According to DFT (r2SCAN), In2GaF5 (space group P4/mmm) has an electron effective mass of 0.74 mₑ.
At the r2SCAN+rVV10 level, a CrSb (10-10) [P6_3/mmc]/Ba3MgNb2O9 (11-20) [P-3m1] junction (remark: this method failed a lab check: work of separation) shows a work of separation per unit area of 1.03 J/m^2.
At the DFT (r2SCAN) level, C4 Hf1 Ta3 (space group Pm-3m) shows an average volume per atom of 11 Å³/atom.
According to r2SCAN+rVV10, Ba3GeCl2 (space group Immm) has an electron occupation of the 5p subshell per barium atom of 5.9, an occupied Ba 5p band center relative to the Fermi level of -14.22 eV, an electron occupation of the 4s subshell per germanium atom of 1.7, an occupied Ge 4s band center relative to the Fermi level of -6.94 eV, an electron occupation of the 4p subshell per germanium atom of 4.5 and an occupied Ge 4p band center relative to the Fermi level of -0.70 eV.
At the DFT (LDA) level, Cl2 I2 K2 Mg1 (space group I4/mmm) (remark: without LO-TO splitting) shows a highest phonon wavenumber at q = 0 (without LO–TO splitting) of 304 cm⁻¹.
According to r2SCAN+rVV10 with HSE06 band edges, Cu on Mg's site in Mg3Sb2 (space group P-3m1) (site 2d at 1/3 2/3 0.37, in the growth that favours it most) has an energy of formation for net charge 0 with the electron chemical potential at the VBM of 0.92 eV and an energy of formation for net charge -1 with the electron chemical potential at the VBM of 0.92 eV.
At the DFT (PBEsol) level, Ca4Ir3RhAg2 (space group Cm) shows a formation energy of -0.2 eV per atom.
According to DFT (r2SCAN), Cd3 Mg4 O7 (space group I4/mmm) has a formation energy of -2.2 eV per atom.